1. Al3Be14Mn2 (space group P-6m2): r²SCAN unit cell volume 175.0 Å³, number of atoms in the cell 19